Q: What does r2SCAN give for the Mg_Hf-W_Hf complex in m-hafnium oxide?
A: The metastable transition level above valence band (+1/0) is -0.03 eV.